First-principles data

| Crystal | Space group | Theory | Result |
|---|---|---|---|
| La<sub>3</sub>In<sub>4</sub>Ga<sub>2</sub> | C2/m | DFT (r2SCAN) | resistivity times mean free path along worst axis 26.7 ×10⁻¹⁶ Ω m² |
| MgRh2Sb | P4/mmm | DFT (r2SCAN) | resistivity times mean free path along worst axis 19.5 ×10⁻¹⁶ Ω m² |
| Zr2GaP | P21/m | DFT (r2SCAN) | resistivity times mean free path along worst axis 28.4 ×10⁻¹⁶ Ω m² |
| RhPtAl | Pnma | DFT (r2SCAN) | resistivity times mean free path along worst axis 23.3 ×10⁻¹⁶ Ω m²; spin polarisation of current 22 % |
| Sc<sub>6</sub>FeCo<sub>5</sub> | Immm | DFT (r2SCAN) | resistivity times mean free path along worst axis 24.6 ×10⁻¹⁶ Ω m² |
| AgCd<sub>2</sub>GaSe<sub>4</sub> | Pm | r2SCAN+rVV10 | resistivity times mean free path along worst axis 843 ×10⁻¹⁶ Ω m² |
| Mg<sub>6</sub>AuGa<sub>5</sub> | Cmmm | DFT (r2SCAN) | resistivity times mean free path along worst axis 9.14 ×10⁻¹⁶ Ω m² |
| Mg<sub>2</sub>PdAgAu<sub>4</sub> | P4/mmm | DFT (r2SCAN) | resistivity times mean free path along worst axis 11.3 ×10⁻¹⁶ Ω m² |
| GdY<sub>2</sub>PtAu<sub>2</sub>In<sub>3</sub> | Amm2 | DFT (r2SCAN) | resistivity times mean free path along worst axis 39.6 ×10⁻¹⁶ Ω m² |
| K<sub>8</sub>BaTe<sub>6</sub> | I-42m | r2SCAN+rVV10 | resistivity times mean free path along worst axis 263 ×10⁻¹⁶ Ω m² |
| Cu2AgAu8 | Cmmm | DFT (r2SCAN) | resistivity times mean free path along worst axis 13.7 ×10⁻¹⁶ Ω m² |
| Ag<sub>5</sub>S<sub>2</sub>F<sub>2</sub> | C2/m | DFT (r2SCAN) | resistivity times mean free path along worst axis 173 ×10⁻¹⁶ Ω m² |